compound; space group; theory; result
Zn8Ge; I4/mmm; r²SCAN+rVV10; unit cell volume (Z = 2) 264.1 Å³
MnFeCoGa; F-43m; optB88-vdW; "cell volume V 183.8 Å³; number of formula units Z 4"
Rb3Pb2PaSe6; C2/m; r²SCAN+rVV10; conventional cell volume (Z = 2) 775.0 Å³
In3AsSe6; P-1; r²SCAN+rVV10; "unit-cell volume 545.6 Å³; number of formula units Z 2; volume per atom 27.28 Å³"
Hf2ZrAlC4; Pmmm; GGA-PBEsol; unit-cell volume (8 atoms) 95.00 Å³
Cd3Hg3Se5Te; P3m1; Stillinger-Weber (force field); "cell volume 345.5 Å³; number of formula units Z 1"
NbWPtCu; Pmm2; DFT-LDA; unit cell volume (Z = 1) 57.99 Å³
Ag2ZnCd; I-4m2; GGA-PBEsol; "cell volume V 134.0 Å³; number of formula units Z 2"